First-principles data

| crystal | symmetry | method | remark | result |
|---|---|---|---|---|
| V2BaO6 | P2_1/c | MACE-MPA-0 (machine-learned potential) | - | cell volume V 253.4 Å³; number of formula units Z 2 |
| RuMn2C6N6 | P-31m | PBEsol | not the ground state | cell volume V (Z = 1) 206.2 Å³; volume per atom 13.74 Å³ |
| Bi4Pb7Se13 | C2/m | rev-vdW-DF2 | - | cell volume V 1417 Å³; number of atoms in the cell 48 |
| SnHfPb2O6 | P4/mmm | PBEsol | - | cell volume V 136.3 Å³; number of formula units Z 1 |